optB88-vdW predicts that CrB-type tantalum monoboride has a unit cell volume (Z = 4) of 90.66 Å³. vdW-DF-cx predicts that Zr2Cd in P6_3/mmc has a unit-cell volume of 128.8 Å³ and a number of atoms in the cell of 6. r²SCAN+rVV10 predicts that CsLiCdTe2 in I-4m2 has a unit cell volume (Z = 2) of 333.4 Å³. r2SCAN meta-GGA predicts that CaCeTiN3 in C2/c has a cell volume (48 atoms) of 736.8 Å³. vdW-DF2 predicts that HgCd3Te4 in Amm2 has a unit-cell volume of 637.4 Å³ and a number of formula units Z of 2. rSCAN gives tetragonal barium carbide a volume of the conventional unit cell (Z = 2) of 139.7 Å³. r2SCAN meta-GGA gives hexagonal La2Ni7 a unit cell volume (36 atoms) of 528.1 Å³ and a volume per atom of 14.67 Å³. SevenNet-0 (machine-learned potential) gives ScIrSi3 in I4mm a unit cell volume of 161.4 Å³ and a number of formula units Z of 2. DFT (PBE) gives ScTi2TaO8 in I-4 a volume of the conventional unit cell (Z = 2) of 253.9 Å³. r2SCAN meta-GGA predicts that La6Pt13Al4 in Im-3m has a cell volume V of 923.2 Å³, a number of formula units Z of 2 and a volume per atom of 20.07 Å³. SG4 predicts that CuIn2SnBi in P3m1 has a conventional cell volume of 124.3 Å³ and a number of atoms in the cell of 5. SevenNet-l3i5 (machine-learned potential) predicts that Au4Co3 in I4/mmm has a cell volume of 210.7 Å³ and a number of atoms in the cell of 14. r2SCAN meta-GGA predicts that MgSe (magnesium selenide) in P4_2/mnm has a cell volume V of 218.3 Å³ and a number of atoms in the cell of 8. r2SCAN meta-GGA gives SnNb2O6 (tin niobate) in C2/c a volume of the conventional unit cell (36 atoms) of 469.4 Å³ and a volume per atom of 13.04 Å³. MACE-MPA-0 (machine-learned potential) gives BaRh2Sb in R-3m a conventional cell volume (hexagonal axes) of 308.5 Å³, a number of formula units Z of 3 and a volume per atom of 25.71 Å³. r2SCAN meta-GGA predicts that Mo2CoNi in Pmm2 has a unit cell volume (4 atoms) of 51.64 Å³.